KMo₂O₂(PO₄)(P₂O₇) [C2/c] by r2SCAN+U and HSE06 -> strongest infrared line 982 cm-1, strongest infrared line's intensity 3644 km/mol, total infrared intensity 16126 km/mol, highest polar longitudinal frequency 1259 cm-1
IrSn₂ [Fm-3m], (110) surface, outermost layer a half-occupied layer of IrSn₂, subsurface IrSn₂ by r2SCAN -> tensile surface stress averaged over directions 1.5 N/m
Li3Co3(PO4)4 [P1] by r2SCAN+U -> magnetisation 0.079 T
Y₂Pt₄P₃ [I-4m2] by r2SCAN -> colour CIELAB (L*) 71, colour CIELAB (a*) 2, colour CIELAB (b*) -1, colour CIELAB (C*) 2
NbPd14Ag [P4/mmm] by r2SCAN -> interband ε2 (3 eV) 13, interband ε2 (5 eV) 5.7
Sc₃RhIn₂Al₃ [P-62m] by r2SCAN -> reflectance (450 nm) 45 %, reflectance (550 nm) 49 %, reflectance (633 nm) 54 %, reflectance (650 nm) 54 %
B₂AsP [I-42d], (116) surface by r2SCAN (remark: may be polar) -> surface energy 1.84 J/m²
Co4Ni4Pd [I4/mmm] by r2SCAN -> energy above competing phases 50 meV/atom
YAl₃C₃ [P6₃/mmc] by r2SCAN -> electron mass (in the ab plane) 0.27 m_e, electron mass (along c) 0.60 m_e
Ti₂AlC(0001) on top of ZnP₂(001) by r2SCAN+rVV10 -> shortest distance across 2.44 Å, interface dipole 0.587 eV
Pd₂AgGe [P4/mmm] by PBEsol+DMFT -> largest lasting moment of a d shell in the paramagnet 0.022 μB, largest instantaneous moment of a d shell 0.693 μB, mass enhancement of the quasiparticles 1.024
NaBaLaCl₆ [P-31c] by r2SCAN+rVV10 -> mean Bader charge (Na) 0.88 e, mean Bader charge (Ba) 1.65 e, mean Bader charge (La) 2.13 e, mean Bader charge (Cl) -0.78 e
Zr(0001) on top of CaS(100) by r2SCAN+rVV10 (remark: this method failed a lab check: work of separation) -> work of separation 1.17 J/m²
sinoite (disilicon dinitride oxide), B on the Si site neighboring C on the N site by r2SCAN (remark: B_Si–C_N(+2) has rearranged away from the named sites; the host may rearrange around B_Si–C_N(+2); B_Si–C_N can rearrange into a lower defect) -> metastable transition level above valence band (+2/+1) 0.32 eV
antimony tetroxide [Fd-3m] by r2SCAN+rVV10 -> formation energy -0.96 eV per atom; vs expt.: Sb2O4 (orthorhombic, Pna21): formation enthalpy = -214 kcal/mol (298 K)
Cs₂PtC₂ [P-3m1], missing C atom, growth conditions giving the lowest defect formation energy by r2SCAN with HSE06 band edges -> formation energy with Fermi level at valence band top (charge +2) 1.74 eV, formation energy with Fermi level at valence band top (charge +1) 1.92 eV, formation energy with Fermi level at valence band top (charge 0) 2.73 eV, formation energy with Fermi level at valence band top (charge -1) 4.58 eV, formation energy with Fermi level at valence band top (charge -2) 6.86 eV